Computed values

barium zirconium telluride (BaZrTe3) [Pnma] | r²SCAN+rVV10 | E_hull: 0.0 meV per atom | cohesive energy: 4.63 eV/atom | volumetric mass density: 6.06 g/cc | formation energy per atom including spin-orbit coupling: -1.475 eV/atom
InGa3Se4 [P63mc] | r²SCAN+rVV10 | E_hull: 19 meV per atom | cohesive energy: 3.47 eV/atom | volumetric mass density: 5.17 g/cc
Mg(N3)2·6H2O [Fmmm] | r²SCAN+rVV10 | E_hull: 152 meV per atom | cohesive energy: 3.82 eV/atom | volumetric mass density: 1.55 g/cc
lanthanum manganese iron oxide (La2MnFeO6) [C2/m] | r²SCAN+U | E_hull: 21 meV per atom | volumetric mass density: 6.57 g/cc
indium vanadium fluoride (InVF6) [Fm-3m] | r²SCAN+U | E_hull: 24 meV per atom | volumetric mass density: 3.61 g/cc
CaZn2(O2)(PO4)2 [C2/c] | DFT (r2SCAN) | E_hull: 36 meV per atom | cohesive energy: 4.80 eV/atom | volumetric mass density: 3.20 g/cc
CeTiF6 [Immm] | r²SCAN+U | E_hull: 80 meV per atom | volumetric mass density: 3.19 g/cc
K4As2Se5 [P21/c] | r²SCAN+rVV10 | E_hull: 0.0 meV per atom | cohesive energy: 3.07 eV/atom | volumetric mass density: 3.32 g/cc
cesium plutonium ruthenium oxide (Cs2Pu3RuO12) [C2/m] | DFT (r2SCAN) | E_hull: 75 meV per atom | cohesive energy: 5.20 eV/atom | volumetric mass density: 6.76 g/cc
Er2CuB4O10 [P21/c] | r²SCAN+U (remark: 4f levels left out) | E_hull: 0.0 meV per atom | volumetric mass density: 6.59 g/cc | net magnetic moment excluding 4f moments: 1 μB per formula unit
radium magnesium plutonium oxide (Ra2MgPuO6) [Fm-3m] | r²SCAN+U | E_hull: 0.0 meV per atom | volumetric mass density: 8.94 g/cc
Sr(OH)Cl·4H2O [P-1] | r²SCAN+rVV10 | E_hull: 0.0 meV per atom | cohesive energy: 3.82 eV/atom | volumetric mass density: 2.28 g/cc
VWO4 [I41md] | r²SCAN+U | E_hull: 22 meV per atom | volumetric mass density: 7.57 g/cc
titanium platinum tin silicide (Ti2Pt2SnSi) [Pm] | DFT (r2SCAN) | E_hull: 27 meV per atom | cohesive energy: 5.75 eV/atom | volumetric mass density: 9.58 g/cc | formation energy per atom including spin-orbit coupling: -0.974 eV/atom
SrNb2S4 [Pbcm] | DFT (r2SCAN) | E_hull: 0.0 meV per atom | cohesive energy: 5.47 eV/atom | volumetric mass density: 4.50 g/cc
cesium rubidium cobalt hydride (Cs2RbCoH6) [Fm-3m] | DFT (r2SCAN) | E_hull: 0.0 meV per atom | cohesive energy: 2.36 eV/atom | volumetric mass density: 4.10 g/cc
potassium copper uranium selenide (KCuUSe3) [Cmcm] | r²SCAN+rVV10 | E_hull: 0.0 meV per atom | cohesive energy: 4.51 eV/atom | volumetric mass density: 6.14 g/cc
C11H16O5 [P-1] | r²SCAN+rVV10 | E_hull: 198 meV per atom | cohesive energy: 4.63 eV/atom | volumetric mass density: 1.47 g/cc
C12H8N4S4Zn [C2/c] | r²SCAN+rVV10 | E_hull: 239 meV per atom | cohesive energy: 4.96 eV/atom | volumetric mass density: 1.69 g/cc
thallium lead plutonium oxide (Tl4PbPu3O12) [Im-3m] | r²SCAN+U | E_hull: 178 meV per atom | volumetric mass density: 9.79 g/cc
strontium palladium neptunium oxide (Sr2PdNpO6) [C2/m] | DFT (r2SCAN) | E_hull: 57 meV per atom | cohesive energy: 5.61 eV/atom | volumetric mass density: 6.81 g/cc | formation energy per atom including spin-orbit coupling: -2.728 eV/atom
Rb4MgH6 [P4/mnc] | DFT (r2SCAN) | E_hull: 53 meV per atom | cohesive energy: 1.95 eV/atom | volumetric mass density: 2.50 g/cc
RbCrTeO6 [P312] | DFT (r2SCAN) | E_hull: 99 meV per atom | cohesive energy: 4.17 eV/atom | volumetric mass density: 4.22 g/cc | formation energy per atom including spin-orbit coupling: -1.547 eV/atom
Y4PdAl intermetallic [C2/c] | DFT (r2SCAN) | E_hull: 109 meV per atom | cohesive energy: 4.41 eV/atom | volumetric mass density: 4.93 g/cc
Ag2PbMgF6 [P21/c] | DFT (r2SCAN) | E_hull: 41 meV per atom | cohesive energy: 3.90 eV/atom | volumetric mass density: 6.44 g/cc | formation energy per atom including spin-orbit coupling: -2.306 eV/atom
sodium erbium magnesium chloride (NaErMgCl6) [P-31c] | r²SCAN+rVV10 (remark: 4f levels left out) | E_hull: 0.0 meV per atom | volumetric mass density: 3.19 g/cc
RaSrP6 [Cm] | DFT (r2SCAN) | E_hull: 54 meV per atom | cohesive energy: 3.67 eV/atom | volumetric mass density: 4.24 g/cc | formation energy per atom including spin-orbit coupling: -0.726 eV/atom
Sr2ScO3Cl [P4/nmm] | DFT (r2SCAN) | E_hull: 0.0 meV per atom | cohesive energy: 5.82 eV/atom | volumetric mass density: 4.29 g/cc
thallium cadmium chloride (Tl2CdCl4) [Pbam] | r²SCAN+rVV10 | E_hull: 16 meV per atom | cohesive energy: 2.93 eV/atom | volumetric mass density: 5.61 g/cc | formation energy per atom including spin-orbit coupling: -1.265 eV/atom
Ba2CrHO3 [Immm] | DFT (r2SCAN) | E_hull: 3 meV per atom | cohesive energy: 4.92 eV/atom | volumetric mass density: 6.07 g/cc
C13H9N3O2 [P21] | r²SCAN+rVV10 | E_hull: 371 meV per atom | cohesive energy: 5.21 eV/atom | volumetric mass density: 1.56 g/cc
germania [C2/m] | DFT (r2SCAN) | E_hull: 46 meV per atom | cohesive energy: 4.96 eV/atom | volumetric mass density: 5.93 g/cc; vs experiment: GeO2 (rutile, P42/mnm): density = 6.2777 g/cm³ (298 K, X-ray density); GeO2 (tetragonal, P42/mnm): cohesive energy = 4.9919 eV per atom (0 K)